First-principles data

WCo3 in Pmmn was studied in EAM (force field) (remark: doubtful: it relaxed to a cell whose proportions differ from the given one's by over 8%), where its unit cell volume equals 97.07 Å³ and its number of atoms in the cell equals 8.
Within r²SCAN+rVV10, Cs2BiCuBr6 in Fm-3m is found to have a unit cell volume (Z = 4) of 1314 Å³.
Hf2MoRu in P4/mmm was studied in r2SCAN meta-GGA, where its unit cell volume equals 69.64 Å³ and its number of atoms in the cell equals 4.
Within r2SCAN meta-GGA, Cr6AlGe in Pm-3 is found to have a unit cell volume of 94.40 Å³ and a number of atoms in the cell of 8.
NaV3(PO4)3 in Ima2 was studied in r2SCAN meta-GGA, where its unit cell volume equals 894.5 Å³ and its number of formula units Z equals 4.
Ta2PtAl3 in R-3m was studied in r2SCAN meta-GGA, where its unit cell volume (hexagonal axes, 18 atoms) equals 277.9 Å³.
Within HSEsol, SrZn2As2 in I4/mmm is found to have a unit cell volume of 212.6 Å³ and a number of atoms in the cell of 10.
Within MACE-MPA-0 (machine-learned potential), Ti3Co3Si2Ge in P-6 is found to have a unit cell volume (Z = 1) of 119.1 Å³ and a volume per atom of 13.23 Å³.
SrRuO3 in Imma was studied in r2SCAN meta-GGA, where its unit cell volume (Z = 4) equals 243.8 Å³.
Hf4TiSnS12 in P-1 was studied in PET-OMAD-S+D3(BJ) (machine-learned potential), where its unit cell volume (18 atoms) equals 358.7 Å³.
Hg8Cd7NbTe8Se8 in P1 was studied in r²SCAN+rVV10, where its unit cell volume (32 atoms) equals 1014 Å³.
Hf3Pb in Pm-3m was studied in optB88-vdW, where its unit cell volume (Z = 1) equals 90.32 Å³.
Within r2SCAN meta-GGA, TlBS2 in R-3m is found to have a unit cell volume (hexagonal axes, 72 atoms) of 1541 Å³ and a volume per atom of 21.40 Å³.
Within r²SCAN+rVV10, Sn3Sb2Te6 in R-3m is found to have a unit cell volume (hexagonal axes, 33 atoms) of 1062 Å³.
InAl5As3Sb3 in P3m1 was studied in SevenNet-l3i5 (machine-learned potential), where its unit cell volume equals 336.5 Å³, its number of atoms in the cell equals 12 and its volume per atom equals 28.04 Å³.
Within DFT (PBEsol), Rb3LiAg2Bi2 in Pm is found to have a unit cell volume of 281.3 Å³ and a number of formula units Z of 1.